Calculated properties

[r2SCAN meta-GGA] G-phase Sc6Co16Si7, (3 1 1) surface plane: γ_surf = 2.29 J m⁻²
[r2SCAN meta-GGA] La2ZnPdO6 (R-3): energy offset between the first and second valence bands = 0.19 eV
[r2SCAN meta-GGA] YPd4Sn3 (Pm): Y-4d N(EF) per eV per Y atom = 0.45, Pd-4d N(EF) per eV per Pd atom = 0.19, Sn-5s N(EF) per eV per Sn atom = 0.090, Sn-5p N(EF) per eV per Sn atom = 0.38
[LAK] L12 Pd3Au (Pm-3m) (remark: doubtful): ⟨vF⟩ = 2.542 10⁵ m/s
[r2SCAN meta-GGA] Sr2Au4Zn3Al (P-4m2): ε1 at 633 nm = -15, imaginary permittivity ε″ at 633 nm = 17
[DFT (PBEsol)] MnSnAl (P42/mmc), at the lattice parameters of MnGaAl: lowest zone-center optical phonon frequency (negative if imaginary) = 57.84 cm^-1
[r2SCAN meta-GGA] TiCrGe (P-62m): volume per atom = 15.1 Å³ per atom
[r²SCAN+U+rVV10] Cs3V2Br9 (P63/mmc): minimum vanadium–bromine bond distance d_min = 2.47 Å, minimum cesium–bromine bond distance d_min = 3.75 Å
[r2SCAN meta-GGA] La2Cu3Zn (Fmmm): imaginary part of the interband dielectric function at 3 eV = 8.5, imaginary part of the interband dielectric function at 5 eV = 5.2
[PET-MAD-S 1.6 (machine-learned potential)] WMo2Al (Ama2): Hill-averaged shear modulus GH = 138.0 GPa, polycrystalline Young's modulus (Hill) = 336.5 GPa, Poisson's ratio (Voigt–Reuss–Hill average) = 0.219, longitudinal sound velocity vl (polycrystalline) = 5.924 km/s, polycrystalline transverse sound velocity = 3.553 km/s, θD from elastic constants = 471.5 K
[MS2] Pt7Ag3 (Amm2): enthalpy of formation = 0.05 eV/atom
[r2SCAN meta-GGA] La3AlO6 (Cmc21): refractive index na (E ∥ a) = 1.981, refractive index for light polarized along the b axis = 1.963, refractive index nc (E ∥ c) = 1.976
[HSE06 with spin–orbit coupling] AgAlTeS (I212121), holes: Seebeck coefficient at 900 K and a carrier concentration of 1e+18 cm⁻³ = 729 uV/K, Seebeck coefficient at 900 K and a carrier concentration of 1e+19 cm⁻³ = 532 uV/K, Seebeck coefficient at 900 K and a carrier concentration of 1e+20 cm⁻³ = 340 uV/K, Seebeck coefficient at 900 K and a carrier concentration of 1e+21 cm⁻³ = 167 uV/K
[r²SCAN with spin–orbit coupling] Fe2P3Se (Pm): magnetocrystalline anisotropy energy per unit volume = 0.12 MJ/m³, magnetocrystalline anisotropy (MCA) = 0.030 meV per magnetic atom
[r2SCAN meta-GGA] Ca8NiAg2 (C2/m): imaginary part of the interband dielectric function at 0.5 eV = 72, imaginary part of the interband dielectric function at 0.75 eV = 44, imaginary part of the interband dielectric function at 1 eV = 24, imaginary part of the interband dielectric function at 1.25 eV = 17, imaginary part of the interband dielectric function at 1.5 eV = 13, imaginary part of the interband dielectric function at 2 eV = 7.0
[r2SCAN meta-GGA] UNi5 (F-43m): DOS at the Fermi level = 0.60 per eV per atom
[r2SCAN meta-GGA] CaFe6Ga6 (Immm): Fe 3d orbital occupancy per atom = 6.8, band center ε_3d − EF of occupied Fe states = -2.57 eV, Ga 4s orbital occupancy per atom = 1.3, band center ε_4s − EF of occupied Ga states = -6.58 eV, Ga 4p orbital occupancy per atom = 2.4, band center ε_4p − EF of occupied Ga states = -3.41 eV
[r2SCAN meta-GGA] Ba5(AsO4)2(SO4)S (Pm): Ba 5p orbital occupancy per atom = 5.9, mean energy of the filled barium 5p states measured from the valence band edge = -12.10 eV, As 4s orbital occupancy per atom = 0.5, mean energy of the filled arsenic 4s states measured from the valence band edge = -9.26 eV, As 4p orbital occupancy per atom = 1.2, mean energy of the filled arsenic 4p states measured from the valence band edge = -5.90 eV
[r²SCAN+rVV10 with HSE06 band edges] Au(SeO3)Cl (P-1), O vacancy, site 2i at 0.34 0.65 0.05 (remark: further charges may be stable): ZPL energy for electron capture by the +1 charge state = 2.11 eV, relaxation energy for electron capture in charge state +1 = 0.30 eV, ⟨ħω⟩ (e⁻ capture, initial q = +1) = 53 meV, classical barrier for nonradiative electron capture in the +1 charge state = 2.74 eV, Eem (radiative e⁻ capture, initial charge +1) = 1.81 eV, full width at half maximum of the emission band at 300 K for electron capture at charge +1 = 0.34 eV
[r2SCAN meta-GGA] Ca3Ga2Al4 (C2/m): ε1 at 633 nm = 1.2, imaginary permittivity ε″ at 633 nm = 25
[r²SCAN+rVV10] Sn2Te3 (Pnma): energy above the convex hull = 103 meV/atom, cohesive energy of the solid = 3.02 eV/atom, D_calc = 6.09 g/cc, formation energy E_f calculated with spin–orbit coupling (SOC) = -0.123 eV/atom
[r²SCAN+U, with HSE06's ε∞] FeV2O6 (C2/m): maximum zone-center phonon frequency with LO-TO splitting = 983 cm^-1, maximum principal refractive index n_max = 2.31
[PBEsol+DMFT] Zr2VS4Te2 (Cm): maximum long-time d-shell magnetic moment in the paramagnetic phase = 1.318 μ_B, maximum equal-time d-shell moment = 2.104 μ_B, quasi-particle mass in units of the bare band mass = 2.092
[r2SCAN meta-GGA] Ta2ZnGa2Al3 (P-4m2): unscreened free-electron (Drude) plasma energy = 3.44 eV, minimum Drude plasma frequency over polarization directions = 3.32 eV, lowest volume plasmon energy Ep = 17.49 eV, solar absorptance of an opaque sample = 52 %, visible light transmittance of a 10 nm film = 22 %, hyperbolic bandwidth = 0.00 eV